Simulation summary

Mg₆ZnO₇ (space group I4/mmm), under biaxial strain of +1.6% in the (110) plane | r2SCAN | (110) out-of-plane strain -1.046 %